Simulation summary

RbBiRh2O6 [R-3] was studied in r2SCAN, where its unit-cell volume (hexagonal axes) equals 526.2 Å³ and its number of atoms in the cell equals 30. Within r2SCAN, Sr4HfPbO8 [P2/m] is found to have a unit-cell volume (14 atoms) of 213.4 Å³ and a volume per atom of 15.24 Å³. Within r2SCAN, Ni2Si3 [P6_3/mmc] is found to have a unit-cell volume (Z = 2) of 128.2 Å³. Within SevenNet-l3i5 (machine-learned potential), YPt2Al [R-3m] is found to have a unit-cell volume (hexagonal axes, Z = 3) of 232.2 Å³. Ge7S3Se4 [R3m] was studied in PBEsol0, where its unit-cell volume (hexagonal axes, 42 atoms) equals 893.8 Å³. Within PET-OMat-S (machine-learned potential), ZrTiN2 [R-3m] is found to have a unit-cell volume (hexagonal axes) of 130.8 Å³ and a number of formula units Z of 3. CaMgLaGa [F-43m] was studied in vdW-DF-C09, where its unit-cell volume (16 atoms) equals 430.6 Å³. MnGa2S4 [I-4] was studied in PBE, where its unit-cell volume equals 312.6 Å³ and its number of formula units Z equals 2. YScSi2O7 [C2] was studied in PBE, where its unit-cell volume (22 atoms) equals 273.9 Å³ and its volume per atom equals 12.45 Å³. GaAl4P4As [R3m] was studied in SevenNet-0 (machine-learned potential), where its unit-cell volume (hexagonal axes) equals 640.1 Å³ and its number of formula units Z equals 3. Within r2SCAN, GaSbO3 [Cc] is found to have a unit-cell volume (Z = 4) of 296.2 Å³. beryllium oxide (BeO) [P6_3mc] was studied in r2SCAN, where its unit-cell volume (Z = 4) equals 54.72 Å³. Within PBE, bcc scandium is found to have a unit-cell volume of 49.56 Å³ and a number of atoms in the cell of 2. Sr2PdAl3 [P-6m2] was studied in PET-OMat-S (machine-learned potential), where its unit-cell volume equals 160.5 Å³ and its number of formula units Z equals 1. Within r2SCAN+rVV10, C20H56Br [Cmm2] is found to have a unit-cell volume of 1577 Å³ and a number of formula units Z of 2. SrLaNiO4 [Cmcm] was studied in PW91, where its unit-cell volume (Z = 4) equals 368.7 Å³ and its volume per atom equals 13.17 Å³.